First-principles data

* alpha-Al2BaGe2: HSE06 + spin-orbit coupling intrinsic c-axis conductivity per unit relaxation time (σc/τ) at T = 300 K 2.7 ×10¹⁸ per Ω m s, intrinsic c-axis conductivity per unit relaxation time (σc/τ) at T = 600 K 4.3 ×10¹⁸ per Ω m s, intrinsic c-axis conductivity per unit relaxation time (σc/τ) at T = 900 K 6.5 ×10¹⁸ per Ω m s
* non-crystalline Se0.59As0.18Ge0.16P0.07: r²SCAN+rVV10 (remark: a learned potential made the glass) volumetric mass density 4.15 g/cm3
* Rh2Cr in P63/mmc, +2% biaxial strain in the (11-20) plane: r2SCAN calculated band gap 0.0 eV
* Ruddlesden-Popper ZrBa2S4: HSEsol ΔHf -2.2 eV/atom
* Ag3CuPd3O8 in C2/m: r²SCAN+U average volume of silver atoms by Bader partitioning 22.4 Å3, average volume of copper atoms by Bader partitioning 9.2 Å3, average volume of palladium atoms by Bader partitioning 11.5 Å3, average volume of oxygen atoms by Bader partitioning 11.8 Å3
* CoMgSiO4 olivine, at 600 K: r²SCAN+U median phonon MFP for thermal transport 9.2 nm, median speed of heat-carrying phonons 3.9 km/s, median phonon lifetime (heat-carrying modes) 2.3 ps
* Au3RhTiHf in P4mm: r2SCAN mean atomic volume 17 A^3/atom
* NbAlO4 in I-4m2, +2% biaxial strain in the (001) plane: PBEsol mean atomic volume 12 A^3/atom
* C22H20B2F8N4 in P-1: r²SCAN+rVV10 hull distance 171 meV/atom, atomisation energy per atom 5.16 eV/atom, crystal density 1.65 g/cm3
* Ba2AuGa7 in P-4m2: r2SCAN principal component of the electric field gradient at the barium site -3.28 ×10²¹ V/m², asymmetry parameter η of the Ba EFG tensor 0.48, magnitude of CQ(Ba) 18.7 MHz, position of the highest-frequency peak in the barium NQR spectrum 9.71 MHz
* CuZrSiP in P4/nmm: r2SCAN P c-axis RMS displacement at 298 K 0.074 angstrom, u_rms of P perpendicular to c at 298 K 0.063 angstrom
* TaSeBr in C2/m: r²SCAN+rVV10 ρλ along the worst axis 124 ×10⁻¹⁶ Ω m²